Computed values

## orthorhombic Mg<sub>4</sub>AgGa<sub>2</sub> (space group Cmmm, orthorhombic)
r2SCAN meta-GGA results
average volume per atom: 20 Å³ per atom

## monoclinic Al<sub>3</sub>TeS<sub>2</sub> (space group Cm, monoclinic)
HSEsol results
average volume per atom: 25 Å³ per atom

## Ti6Ga2C (space group Fm-3m), (100) surface, ending in Ti2Ga2 over Ti4C and, on the other side, ending in Ti4C over Ti2Ga2
r2SCAN meta-GGA results
mean specific surface energy: 1.89 J/m^2
directionally averaged mean tensile surface stress f: 2.1 N/m

## monoclinic AgFeF<sub>5</sub> (space group C2/c, monoclinic)
r2SCAN+U shifted to the HSE06 gap results
direct absorption edge (α = 1 μm⁻¹): 2.86 eV
calculated absorption threshold measured from the band-gap energy: 0.07 eV
direct absorption edge (α = 10 μm⁻¹): 3.06 eV
direct absorption coefficient at 589 nm: 0.00 per μm
ideal solar cell efficiency for a 0.5 μm thick absorber with direct absorption only: 6.0 %

## rhombohedral Ba<sub>2</sub>N (space group R-3m, rhombohedral)
DFT (PBEsol) results
ρ(300 K) for 8 nm × 8 nm wire: 103.2 uOhm cm

## Sc3Ru2Sn (space group P4/mmm)
r2SCAN meta-GGA results
G-modulus: 55.7 GPa
modulus of elasticity: 145 GPa
Poisson's ratio: 0.30
calculated density: 6.93 g/cm³
bulk modulus (K): 119 GPa
universal anisotropy factor A<sub>U</sub>: 0.22

## tetragonal Cr<sub>5</sub>B<sub>3</sub> (space group I4/mcm, tetragonal), (110) face, top layer 2 Cr, then Cr<sub>2</sub>B<sub>2</sub>
r2SCAN meta-GGA results
E<sub>vac</sub> − E<sub>F</sub>: 4.5 eV
measured: Cr5B3 (I4/mcm): work function 2.74 eV (298 K)

## monoclinic CoAuTe<sub>4</sub> (space group C2/m, monoclinic)
r2SCAN+rVV10 results
volume-normalised absorption cross-section of a small spherical particle in water over 400–700 nm: 15 μm²/μm³
volume-normalised absorption cross-section of a small spherical particle in water over 700–1350 nm: 3.3 μm²/μm³

## monoclinic NaC<sub>2</sub>O<sub>2</sub> (space group P2<sub>1</sub>/c, monoclinic)
r2SCAN + spin-orbit coupling results
spin splitting ΔE<sub>VB</sub>: 0.00 meV
VB spin-splitting coefficient α: 0.00 eV Å
spin splitting of the conduction band: 0.00 meV
k-linear conduction-band spin-splitting coefficient: 0.00 eV Å

## guyanaite (CrO(OH)) (space group Pmn2<sub>1</sub>, orthorhombic)
r2SCAN+U results
paramagnetic Curie temperature θ<sub>p</sub>: 8.1 K
measured: CrO(OH) (phase not stated): Curie-Weiss temperature -276 K (powder, 66 to 530 K, static magnetic susceptibility)

## orthorhombic K<sub>2</sub>CaI<sub>2</sub>Br<sub>2</sub> (space group Immm, orthorhombic)
r2SCAN+rVV10 shifted to the HSE06 gap results
a-axis refractive index at 589 nm: 1.81
refractive index n<sub>b</sub> at 589 nm: 1.82
refractive index n in the crystallographic c direction at λ = 589 nm: 1.87

## monoclinic Ag<sub>2</sub>In<sub>2</sub>SiS<sub>6</sub> (space group Cc, monoclinic), (010) face, top layer S (out of SiS<sub>4</sub>), then SiS<sub>3</sub> (out of SiS<sub>4</sub>) and Ag, from the bulk band edges
r2SCAN meta-GGA results
surface ionization potential (IP): 6.4 eV

## monoclinic KNaBa<sub>2</sub>(BO<sub>3</sub>)<sub>2</sub> (space group C2/m, monoclinic)
r2SCAN shifted to the HSE06 gap results
direct absorption edge (α = 1 μm⁻¹): 5.98 eV
calculated absorption threshold measured from the band-gap energy: 0.86 eV
direct absorption edge (α = 10 μm⁻¹): 7.20 eV
direct absorption coefficient at 589 nm: 0.00 per μm
ideal solar cell efficiency for a 0.5 μm thick absorber with direct absorption only: 0.0 %

## filled skutterudite CaFe<sub>4</sub>As<sub>12</sub>
PBEsol, harmonic results
lowest zone-centre optic phonon wavenumber calculated with PBEsol (negative when imaginary): 97 cm-1
highest Γ-point phonon frequency without LO-TO splitting (PBEsol): 310 cm-1
PBEsol frequency of the softest cell-doubling mode (negative values denote imaginary modes): 76 cm-1
most negative phonon frequency (PBEsol, 0 if no imaginary modes): 0 cm-1
highest phonon frequency calculated with PBEsol: 310 cm-1
PBEsol mean phonon frequency ⟨ω⟩: 191 cm-1

## tetragonal RbAg<sub>2</sub>Br<sub>4</sub> (space group P4<sub>2</sub>/mmc, tetragonal)
r2SCAN+rVV10 results
λ at the reflectance dip: 530 nm
dip reflectance: 3 %

## SrAu2ZnAl (space group I-4m2)
r2SCAN meta-GGA results
volume-normalised absorption cross-section of a small spherical particle in water over 400–700 nm: 21 μm²/μm³
volume-normalised absorption cross-section of a small spherical particle in water over 700–1350 nm: 4.2 μm²/μm³

## orthorhombic CaInGa<sub>6</sub> (space group Pmm2, orthorhombic)
r2SCAN meta-GGA results
number of electrons in occupied 4p states per Ga atom: 2.1
band center ε_4p − E<sub>F</sub> of occupied Ga states: -3.75 eV

## orthorhombic TiPTe (space group Immm, orthorhombic)
r2SCAN+rVV10 results
average volume per atom: 19 Å³ per atom

## Fe<sub>3</sub>Be/SiO<sub>2</sub> interface
r2SCAN with HSE06 band edges results
remark: a learned potential made the glass; doubtful
Schottky barrier to the valence band: 5.101 eV

## monoclinic CsAgBiCl<sub>6</sub> (space group C2, monoclinic)
r2SCAN+rVV10 results
shortest Ag–Cl bond length: 2.46 Å
shortest Bi–Cl bond length: 2.61 Å
shortest Cs–Cl bond length: 3.41 Å

## MnH2F6 (space group C2/c, monoclinic)
r2SCAN+U+rVV10 results
spin splitting between the valence band edges: 0.33 eV
opposite-spin conduction band edge above the CBM: 1.07 eV

## tetragonal HgFe(SCN)<sub>4</sub> (space group I-4, tetragonal)
r2SCAN meta-GGA results
bulk modulus B: 8 GPa

## rhombohedral MgNi<sub>4</sub>O<sub>8</sub> (space group R-3m, rhombohedral), at 300 K
r2SCAN+U results
κ<sub>L</sub> along a: 44 W/m-K
κ<sub>L</sub>,b: 44 W/m-K
lattice thermal conductivity along [001]: 9.7 W/m-K

## trigonal LuFeTeO<sub>6</sub> (space group P-31c, trigonal)
r2SCAN+U results
average volume per atom: 12 Å³ per atom